We ran DFT (PBEsol) on KTlO (space group C2/m) (-1.2% uniaxial strain along [010]) (remark: without LO-TO splitting) and found that its highest-frequency Γ mode without LO–TO splitting is 358 1/cm. We ran DFT (r2SCAN) on Heusler LiAg2Sn (space group Fm-3m, no. 225) (remark: has imaginary modes; without LO-TO splitting) and found that its highest-frequency Γ mode without LO–TO splitting is 267 1/cm. When RhCo3Zn4 (space group P4/mmm) is calculated with hybrid DFT (HSE06) (remark: doubtful: the cell isn't fully relaxed; without LO-TO splitting), the highest-frequency Γ mode without LO–TO splitting is 227 1/cm. We ran rVV10 on Br2 Cd1 F1 Tl1 (space group P21/m, no. 11) ((001) plane strained biaxially by +1%) (remark: without LO-TO splitting) and found that its highest-frequency Γ mode without LO–TO splitting is 317 1/cm. We ran SevenNet-0 (machine-learned potential) on KLiS (space group P-6m2) (remark: without LO-TO splitting) and found that its highest-frequency Γ mode without LO–TO splitting is 328 1/cm. When B2 Eu1 O4 (space group Pbcn, no. 60) is calculated with DFT (r2SCAN) (remark: without LO-TO splitting), the highest-frequency Γ mode without LO–TO splitting is 1574 1/cm. When AgBiSeS (space group P63mc) is calculated with r2SCAN+rVV10 (remark: has imaginary modes; without LO-TO splitting), the highest-frequency Γ mode without LO–TO splitting is 301 1/cm. When hcp Al (space group P63/mmc, no. 194) is calculated with DFT (r2SCAN) (remark: without LO-TO splitting), the highest-frequency Γ mode without LO–TO splitting is 337 1/cm. When Ga4 P1 Sb3 (space group P-43m, no. 215) (-1.5% strain applied along the [111] axis) is calculated with DFT (r2SCAN) (remark: without LO-TO splitting), the highest-frequency Γ mode without LO–TO splitting is 319 1/cm. We ran PET-MAD-S 1.6+D3(BJ) (machine-learned potential) on Zn4SSe2Te (space group I-42m) (remark: without LO-TO splitting) and found that its highest-frequency Γ mode without LO–TO splitting is 297 1/cm. When Se2 Ta1 (space group P-6m2, no. 187) ((0001) plane strained biaxially by -3%) is calculated with r2SCAN+D3(BJ) (remark: without LO-TO splitting), the highest-frequency Γ mode without LO–TO splitting is 286 1/cm. We ran DFT (r2SCAN) on parakeldyshite (Na2ZrSi2O7) (remark: without LO-TO splitting) and found that its highest-frequency Γ mode without LO–TO splitting is 1087 1/cm. When Li1 Na1 O4 S1 (space group I-4, no. 82) (with the lattice vectors of NaLiSeO4) is calculated with MACE-MPA-0 (machine-learned potential) (remark: without LO-TO splitting), the highest-frequency Γ mode without LO–TO splitting is 1017 1/cm. When Be1 Mg3 S2 Se1 Te1 (space group Cm, no. 8) (+1.6% strain applied along the [010] axis) is calculated with DFT (PBEsol) (remark: without LO-TO splitting), the highest-frequency Γ mode without LO–TO splitting is 497 1/cm. We ran DFT (PBEsol) on Ba3 O7 Ti2 (space group I4/mmm, no. 139) (remark: without LO-TO splitting) and found that its highest-frequency Γ mode without LO–TO splitting is 606 1/cm. We ran DFT (r2SCAN) on Ge10 La8 O13 Si8 (space group P-3m1, no. 164) (remark: without LO-TO splitting) and found that its highest-frequency Γ mode without LO–TO splitting is 927 1/cm. When Al1 La1 Pt1 (space group Pnma, no. 62) is calculated with DFT (r2SCAN) (remark: without LO-TO splitting), the highest-frequency Γ mode without LO–TO splitting is 268 1/cm. When Ag1 Br5 Cl1 Cs2 Ge1 (space group I4mm, no. 107) is calculated with DFT (PBEsol) (remark: without LO-TO splitting), the highest-frequency Γ mode without LO–TO splitting is 191 1/cm. We ran r2SCAN+U on Fe1 Mo1 O8 Sr4 (space group C2/m, no. 12) (remark: without LO-TO splitting) and found that its highest-frequency Γ mode without LO–TO splitting is 840 1/cm. When Ba1 Li1 Si1 (space group P63/mmc, no. 194) is calculated with hybrid DFT (HSE06) (remark: without LO-TO splitting), the highest-frequency Γ mode without LO–TO splitting is 317 1/cm. We ran EAM (force field) on 4H-Ag (space group P63/mmc) (-1.2% uniaxial strain along [11-20]) (remark: without LO-TO splitting) and found that its highest-frequency Γ mode without LO–TO splitting is 171 1/cm. We ran r2SCAN+D4 on beta-GeSe2 (remark: without LO-TO splitting) and found that its highest-frequency Γ mode without LO–TO splitting is 334 1/cm. When Hf5Ge3 (space group P63/mcm) is calculated with DFT (r2SCAN) (remark: without LO-TO splitting), the highest-frequency Γ mode without LO–TO splitting is 258 1/cm. When Ba2ScAlO5 (space group Imma) is calculated with DFT (r2SCAN) (remark: without LO-TO splitting), the highest-frequency Γ mode without LO–TO splitting is 838 1/cm.